Simulation summary

Calculations on Mg3SeTe2 (P3m1) with MS2 yield a cell volume V (Z = 1) of 186.7 Å³. Calculations on tetragonal Ba5Ge3 (I4/mcm) with r2SCAN yield a cell volume V of 1221 Å³ and a number of atoms in the cell of 32. Calculations on tetragonal VPd2Zn (P4/mmm) with PBEsol yield a cell volume V of 54.67 Å³, a number of atoms in the cell of 4 and a volume per atom of 13.67 Å³. With AM05, we obtain for monoclinic molybdenum diphosphide (MoP2) (C2/m) a cell volume V (Z = 4) of 170.0 Å³ and a volume per atom of 14.16 Å³. Calculations on triclinic BaHf15O31 (P1) with r2SCAN yield a cell volume V (Z = 1) of 565.9 Å³. Calculations on triclinic C7H6FN3O4S2 (P1) with HSE06+D3 yield a cell volume V of 254.5 Å³ and a number of formula units Z of 1. With r2SCAN+rVV10, we obtain for orthorhombic Y2MgS4 (Cmmm) a cell volume V (14 atoms) of 324.0 Å³. With r2SCAN, we obtain for hexagonal Zr2BAs (P6_3/mmc) a cell volume V (8 atoms) of 140.5 Å³ and a volume per atom of 17.56 Å³. With PBEsol, we obtain for ScCsSe2O8 (P-3m1) a cell volume V (Z = 1) of 225.5 Å³. With r2SCAN, we obtain for hexagonal lithium borocarbide (LiBC) (P6_3/mmc) a cell volume V of 45.54 Å³, a number of atoms in the cell of 6 and a volume per atom of 7.590 Å³. Calculations on hexagonal Hf4AlN2Te (P-6m2) with r2SCAN yield a cell volume V (Z = 1) of 130.3 Å³. Calculations on monoclinic GaSiAsO5 (P2_1/c) with r2SCAN+rVV10 yield a cell volume V (Z = 4) of 440.0 Å³. Calculations on orthorhombic Sc2AsPO8 (Amm2) with r2SCAN yield a cell volume V of 295.0 Å³, a number of formula units Z of 2 and a volume per atom of 12.29 Å³. Calculations on rhombohedral MoRu3Si4 (R3) with r2SCAN+SOC yield a cell volume V (hexagonal axes) of 319.1 Å³ and a number of atoms in the cell of 24. With PBEsol, we obtain for LaCuPO (R-3m) a cell volume V (hexagonal axes, Z = 6) of 409.4 Å³. Calculations on rhombohedral calcium hafnate (CaHfO3) (R-3) with r2SCAN yield a cell volume V (hexagonal axes, Z = 6) of 404.8 Å³. With SG4, we obtain for rhombohedral V4Mn3 (R-3m) a cell volume V (hexagonal axes, Z = 3) of 245.7 Å³. With r2SCAN+U+rVV10, we obtain for MgNiCo5O12 (P1) a cell volume V of 185.4 Å³ and a number of formula units Z of 1. With r2SCAN, we obtain for hexagonal In2Bi3Sb (P-6m2) a cell volume V of 183.1 Å³ and a number of formula units Z of 1. Calculations on Ca11GaSb9 (Iba2) with r2SCAN+rVV10 yield a cell volume V (84 atoms) of 2444 Å³. Calculations on monoclinic La8Ag2Al (C2/m) with SevenNet-0 (machine-learned potential) yield a cell volume V of 712.6 Å³ and a number of formula units Z of 2. With r2SCAN, we obtain for orthorhombic cesium telluride (Cs2Te) (Pnma) a cell volume V (12 atoms) of 638.5 Å³. With PBEsol+D3, we obtain for cubic Cs3SO4F (P-43m) a cell volume V of 199.6 Å³ and a number of formula units Z of 1. Calculations on tetragonal Mg5Ta4 (I4/mmm) with PBEsol yield a cell volume V (18 atoms) of 349.4 Å³.